First-principles data

Compound, Space group, Theory, Result
Ba₄RhPt, P2₁/c, DFT (r2SCAN), average net Bader charge per Ba atom 0.92 e; average net Bader charge per Rh atom -1.91 e; average net Bader charge per Pt atom -1.79 e
MoRhIr2, Amm2, DFT (r2SCAN), average net Bader charge per Mo atom 1.16 e; average net Bader charge per Rh atom -0.22 e; average net Bader charge per Ir atom -0.47 e
In3I2Cl, I4/mmm, r²SCAN+rVV10, average net Bader charge per In atom 0.67 e; average net Bader charge per I atom -0.62 e; average net Bader charge per Cl atom -0.78 e
C₅H₆N₂O₄, C2/c, r²SCAN+rVV10, average net Bader charge per C atom 0.08 e; average net Bader charge per H atom 0.13 e; average net Bader charge per O atom -0.49 e; average net Bader charge per N atom 0.41 e
AgSc5Te8, F-43m, r²SCAN+rVV10, average net Bader charge per Ag atom 0.19 e; average net Bader charge per Sc atom 1.70 e; average net Bader charge per Te atom -1.09 e
CuZnP₄O₁₂, C2/c, r²SCAN+U, average net Bader charge per Cu atom 1.40 e; average net Bader charge per Zn atom 1.51 e; average net Bader charge per P atom 3.89 e; average net Bader charge per O atom -1.54 e
BaMg₂Ge, P4/nmm, DFT (r2SCAN), average net Bader charge per Ba atom 1.10 e; average net Bader charge per Mg atom 0.79 e; average net Bader charge per Ge atom -2.69 e
Zn₄TeSe₃, P-43m, r²SCAN+rVV10, average net Bader charge per Zn atom 0.77 e; average net Bader charge per Te atom -0.59 e; average net Bader charge per Se atom -0.83 e